DFT results

Calculations on the scandium iridium bromide Sc$_{12}$Ir$_{3}$Br$_{16}$ in P$\bar{1}$ with r2SCAN+rVV10 yield an elastic constant C$_{45}$ of 0.3 GPa, an elastic constant C$_{46}$ of 0.2 GPa and an elastic constant C$_{56}$ of 1.5 GPa. Calculations on the neodymium cobalt phosphide Nd$_{2}$Co$_{12}$P$_{7}$ in P$\bar{6}$ with r²SCAN yield an elastic constant C$_{11}$ of 343 GPa, an elastic constant C$_{12}$ of 134 GPa, an elastic constant C$_{13}$ of 117 GPa, an elastic constant C$_{33}$ of 302 GPa and an elastic constant C$_{44}$ of 108 GPa. Calculations on the barium strontium mercury antimonide BaSrHgSb$_{2}$ in Cmc2$_{1}$ with r2SCAN+rVV10 yield an elastic constant C$_{11}$ of 83.4 GPa, an elastic constant C$_{12}$ of 32.7 GPa, an elastic constant C$_{13}$ of 22.4 GPa, an elastic constant C$_{22}$ of 60.8 GPa, an elastic constant C$_{23}$ of 21.9 GPa and an elastic constant C$_{33}$ of 39.2 GPa. With r2SCAN+U, we obtain for the copper manganese iron oxide CuMnFeO$_{4}$ in P4$_{1}$22 an elastic constant C$_{11}$ of 263 GPa, an elastic constant C$_{12}$ of 110 GPa, an elastic constant C$_{13}$ of 137 GPa, an elastic constant C$_{33}$ of 228 GPa, an elastic constant C$_{44}$ of 77.1 GPa and an elastic constant C$_{66}$ of 49.1 GPa. Calculations on RbBrCl$_{2}$ in R$\bar{3}$m with r2SCAN+rVV10 yield an elastic constant C$_{11}$ of 29.2 GPa, an elastic constant C$_{12}$ of 12.9 GPa, an elastic constant C$_{13}$ of 5.7 GPa, an elastic constant C$_{33}$ of 50.5 GPa, an elastic constant C$_{44}$ of 7.1 GPa and an elastic constant C$_{14}$ of 4.0 GPa. Calculations on MgAg$_{4}$Sn intermetallic in C2/m with r²SCAN yield an elastic constant C$_{46}$ of -5.7 GPa. Calculations on C$_{20}$H$_{18}$Fe$_{3}$N$_{4}$O$_{18}$ in P$\bar{1}$ with r2SCAN+rVV10 yield an elastic constant C$_{45}$ of 0.7 GPa, an elastic constant C$_{46}$ of 3.3 GPa and an elastic constant C$_{56}$ of -0.3 GPa. With r²SCAN, we obtain for Zr2Co2Si in C2/c an elastic constant C$_{44}$ of 42.7 GPa, an elastic constant C$_{55}$ of 46.7 GPa, an elastic constant C$_{66}$ of 76.9 GPa, an elastic constant C$_{15}$ of -18.6 GPa, an elastic constant C$_{25}$ of 9.7 GPa and an elastic constant C$_{35}$ of -0.6 GPa. With r²SCAN, we obtain for Y$_{2}$MnNi$_{3}$Ga$_{4}$ intermetallic in P$\bar{4}$m2 an elastic constant C$_{11}$ of 134 GPa, an elastic constant C$_{12}$ of 92.7 GPa, an elastic constant C$_{13}$ of 95.0 GPa, an elastic constant C$_{33}$ of 150 GPa, an elastic constant C$_{44}$ of 51.8 GPa and an elastic constant C$_{66}$ of 44.5 GPa. With r2SCAN+rVV10, we obtain for Bi$_{2}$TeS$_{2}$ in R3m an elastic constant C$_{11}$ of 88.8 GPa, an elastic constant C$_{12}$ of 24.6 GPa, an elastic constant C$_{13}$ of 19.4 GPa, an elastic constant C$_{33}$ of 36.1 GPa, an elastic constant C$_{44}$ of 16.8 GPa and an elastic constant C$_{14}$ of -8.4 GPa. Calculations on the chromium iron germanide CrFeGe$_{2}$ in P2$_{1}$ with r²SCAN yield an elastic constant C$_{46}$ of 2.6 GPa. With r²SCAN, we obtain for La2Pd6Ge in C2/m an elastic constant C$_{44}$ of 20.7 GPa, an elastic constant C$_{55}$ of 31.4 GPa, an elastic constant C$_{66}$ of 40.8 GPa, an elastic constant C$_{15}$ of 3.1 GPa, an elastic constant C$_{25}$ of -8.2 GPa and an elastic constant C$_{35}$ of 3.0 GPa. With r²SCAN, we obtain for Ti3WIr2 in P4/mmm (remark: elastically unstable) an elastic constant C$_{11}$ of 252 GPa, an elastic constant C$_{12}$ of 272 GPa, an elastic constant C$_{13}$ of 157 GPa, an elastic constant C$_{33}$ of 374 GPa, an elastic constant C$_{44}$ of 89.1 GPa and an elastic constant C$_{66}$ of 94.2 GPa. With r²SCAN, we obtain for Mg$_{3}$Au$_{2}$Zn$_{2}$ intermetallic in Cmmm an elastic constant C$_{11}$ of 131 GPa, an elastic constant C$_{12}$ of 69.5 GPa, an elastic constant C$_{13}$ of 65.4 GPa, an elastic constant C$_{22}$ of 158 GPa, an elastic constant C$_{23}$ of 45.4 GPa and an elastic constant C$_{33}$ of 100 GPa. Calculations on the bismuth aluminum vanadium oxide BiAlV$_{2}$O$_{8}$ in P$\bar{3}$m1 with r²SCAN yield an elastic constant C$_{11}$ of 184 GPa, an elastic constant C$_{12}$ of 98.8 GPa, an elastic constant C$_{13}$ of 76.2 GPa, an elastic constant C$_{33}$ of 192 GPa, an elastic constant C$_{44}$ of 31.3 GPa and an elastic constant C$_{14}$ of 7.9 GPa. With r²SCAN, we obtain for BaCuPd2F8 in P-1 an elastic constant C$_{24}$ of -9.6 GPa, an elastic constant C$_{25}$ of -5.4 GPa, an elastic constant C$_{26}$ of -19.1 GPa, an elastic constant C$_{34}$ of -2.1 GPa, an elastic constant C$_{35}$ of -18.2 GPa and an elastic constant C$_{36}$ of -3.5 GPa. Calculations on Ag$_{2}$BeSiS$_{4}$ in I$\bar{4}$ with r²SCAN yield an elastic constant C$_{11}$ of 105 GPa, an elastic constant C$_{12}$ of 64.1 GPa, an elastic constant C$_{13}$ of 63.0 GPa, an elastic constant C$_{33}$ of 86.7 GPa, an elastic constant C$_{44}$ of 24.2 GPa and an elastic constant C$_{66}$ of 37.7 GPa. With r²SCAN, we obtain for hafnium tin carbide MAX phase an elastic constant C$_{11}$ of 259 GPa, an elastic constant C$_{12}$ of 66.2 GPa, an elastic constant C$_{13}$ of 104 GPa, an elastic constant C$_{33}$ of 264 GPa and an elastic constant C$_{44}$ of 104 GPa. With r2SCAN+rVV10, we obtain for hydrodresserite (BaAl$_{2}$(CO$_{3}$)$_{2}$(OH)$_{4}$·3H$_{2}$O) an elastic constant C$_{45}$ of -2.1 GPa, an elastic constant C$_{46}$ of 0.6 GPa and an elastic constant C$_{56}$ of -10.1 GPa. Calculations on MnF$_{3}$ (manganic fluoride) in P$\bar{1}$ with r2SCAN+U yield an elastic constant C$_{11}$ of 52.4 GPa, an elastic constant C$_{12}$ of 30.4 GPa, an elastic constant C$_{13}$ of -20.3 GPa, an elastic constant C$_{22}$ of 76.7 GPa, an elastic constant C$_{23}$ of -2.5 GPa and an elastic constant C$_{33}$ of 103 GPa. Calculations on picromerite (K$_{2}$Mg(SO$_{4}$)$_{2}$·6H$_{2}$O) with r²SCAN yield an elastic constant C$_{11}$ of 38.5 GPa, an elastic constant C$_{12}$ of 20.4 GPa, an elastic constant C$_{13}$ of 21.1 GPa, an elastic constant C$_{22}$ of 43.9 GPa, an elastic constant C$_{23}$ of 15.5 GPa and an elastic constant C$_{33}$ of 46.8 GPa. With r²SCAN, we obtain for Sc$_{5}$Rh$_{2}$In$_{4}$ intermetallic in Pbam an elastic constant C$_{11}$ of 152 GPa, an elastic constant C$_{12}$ of 52.1 GPa, an elastic constant C$_{13}$ of 64.9 GPa, an elastic constant C$_{22}$ of 165 GPa, an elastic constant C$_{23}$ of 62.0 GPa and an elastic constant C$_{33}$ of 124 GPa. Calculations on the calcium gallium iridium oxide Ca$_{2}$GaIrO$_{6}$ in C2/m with r²SCAN yield an elastic constant C$_{44}$ of 50.4 GPa, an elastic constant C$_{55}$ of 89.7 GPa, an elastic constant C$_{66}$ of 56.7 GPa, an elastic constant C$_{15}$ of -15.3 GPa, an elastic constant C$_{25}$ of -14.0 GPa and an elastic constant C$_{35}$ of -8.5 GPa. Calculations on Ba$_{2}$Au$_{3}$Al$_{4}$Sn intermetallic in P$\bar{4}$m2 with r²SCAN yield an elastic constant C$_{11}$ of 114 GPa, an elastic constant C$_{12}$ of 32.5 GPa, an elastic constant C$_{13}$ of 56.2 GPa, an elastic constant C$_{33}$ of 106 GPa, an elastic constant C$_{44}$ of 37.6 GPa and an elastic constant C$_{66}$ of 21.0 GPa.